crystal	space group	functional	remark	bulk-to-shear modulus ratio	longitudinal elastic wave velocity (vl) [km/s]	transverse elastic wave velocity vt [km/s]	Debye sound velocity vD [km/s]	Debye temperature TD [K]	theoretical minimum κL [W m-1 K-1]
orthorhombic Bi2CoLa5	Pbam	r2SCAN+rVV10	metallic, and in good metals electrons carry most of the heat	1.80	3.28	1.85	2.06	194	0.39